Compound & Space group & Method & Remark & Result \\
\hline
NiZnGa & P4/nmm & r2SCAN & - & unit-cell volume (6 atoms) 76.68 Å³ \\
VPd2Pt intermetallic & P4/mmm, no. 123 & PBEsol & - & unit cell volume 56.92 Å³; number of atoms in the cell 4 \\
Mg3Cd3Se5Te & P3m1, no. 156 & PBEsol0+SOC & - & unit-cell volume 333.6 Å³; number of atoms in the cell 12 \\
La6Ru2PdBr3 & C2/m & r²SCAN+rVV10 & - & volume of the conventional unit cell 703.7 Å³; number of formula units Z 2 \\
Heusler ScPd2In & Fm-3m, no. 225 & HISS & - & unit cell volume 279.1 Å³; number of atoms in the cell 16; volume per atom 17.44 Å³ \\
strontium hafnium copper arsenide SrHfCuAs2 & I-4m2, no. 119 & r2SCAN & - & volume of the conventional unit cell (Z = 2) 224.1 Å³ \\
AlBP2 & P-4m2 & MS2 & - & cell volume (4 atoms) 62.92 Å³ \\
Li2Lu3Si3 & Cmcm & r2SCAN & - & volume of the unit cell 608.3 Å³; number of atoms in the cell 32 \\
NbMn8Ru3 intermetallic & P3m1, no. 156 & SevenNet-0 (machine-learned potential) & - & unit-cell volume (Z = 1) 146.4 Å³; volume per atom 12.20 Å³ \\
LaPt4Cd intermetallic & F-43m, no. 216 & r2SCAN & - & volume of the conventional unit cell 451.7 Å³; number of formula units Z 4 \\
CsCu2IBr2 & Pm & r²SCAN+rVV10 & - & volume of the conventional unit cell 358.0 Å³; number of atoms in the cell 12 \\
GaAl2B5N8 & P3m1, no. 156 & r²SCAN+D3(BJ)-ATM & - & cell volume V (16 atoms) 175.1 Å³ \\
beta′-NbRu & - & PBEsol & - & cell volume 30.89 Å³; number of atoms in the cell 2; volume per atom 15.44 Å³ \\
InSiSe3 & R-3, no. 148 & r²SCAN+rVV10 & - & unit-cell volume (hexagonal axes, 30 atoms) 749.7 Å³ \\
BaBiO2I & Pnma, no. 62 & HSE06+D3 & - & unit cell volume 473.0 Å³; number of formula units Z 4; volume per atom 23.65 Å³ \\
BaLaZrTiN5 & I4/mmm, no. 139 & PBEsol & - & volume of the conventional unit cell (Z = 4) 535.3 Å³ \\
Hf7NbIn4 intermetallic & Cm, no. 8 & HSEsol & - & cell volume 501.7 Å³; number of formula units Z 2 \\
ordered Cs0.5K0.5LiTe & P4mm, no. 99 & PBEsol & - & conventional cell volume (6 atoms) 192.4 Å³ \\
titanium ruthenium iridium oxide TiRu2IrO8 & P2/m, no. 10 & vdW-DF2 & - & unit cell volume (Z = 1) 137.1 Å³ \\
Co2NiAl intermetallic & Pmmm, no. 47 & EAM (force field) & doubtful: it relaxed to a cell whose proportions differ from the given one's by over 8% & unit cell volume 49.11 Å³; number of atoms in the cell 4 \\
Nb3Mo3CuAl intermetallic & R3, no. 146 & PBE & - & cell volume V (hexagonal axes) 387.5 Å³; number of formula units Z 3; volume per atom 16.14 Å³ \\
CeCu6O8Br & Fm-3m, no. 225 & r2SCAN & - & cell volume 800.0 Å³; number of atoms in the cell 64; volume per atom 12.50 Å³ \\
potassium ruthenium bromide K2RuBr6 & I4/mmm, no. 139 & r2SCAN & - & volume of the unit cell (18 atoms) 558.4 Å³ \\
Ni2CuIn2 & P-3m1 & SevenNet-0 (machine-learned potential) & - & unit cell volume 80.30 Å³; number of atoms in the cell 5 \\
silver cadmium oxide Ag2CdO4 & I4_1/amd, no. 141 & r2SCAN & - & cell volume (28 atoms) 402.9 Å³; volume per atom 14.39 Å³ \\
AlB2-type TaB2 & P6/mmm & r²SCAN+rVV10 & - & unit cell volume 27.22 Å³; number of atoms in the cell 3 \\
SrPt2GaAl intermetallic & I-4m2, no. 119 & HSE06 & - & volume of the conventional unit cell (Z = 2) 200.4 Å³ \\
Cd2AsAt & I-42d & HSE06 & - & cell volume V 568.4 Å³; number of formula units Z 4 \\
ordered W0.5Mo0.5Si2 & C2/m, no. 12 & LDA & - & volume of the unit cell 157.5 Å³; number of atoms in the cell 12 \\
AlTe8Se7O32 & P1 & r²SCANh & - & unit cell volume (48 atoms) 759.8 Å³ \\
Sc2SnAs & R-3m & SevenNet-0 (machine-learned potential) & - & unit cell volume (hexagonal axes) 275.1 Å³; number of formula units Z 3 \\
BaZnO2 (barium zincate) & P3_121, no. 152 & r²SCAN+D3(BJ) & - & unit cell volume (12 atoms) 199.3 Å³ \\